BiBO3 (space group R3m); optB86b-vdW; conventional cell volume (hexagonal axes, 15 atoms) 181.5 Å³; volume per atom 12.10 Å³